Computed values

* Rb2HgGeSe4 [I-42m]: PET-OMAD-S (machine-learned potential) cell volume V (16 atoms) 461.1 Å³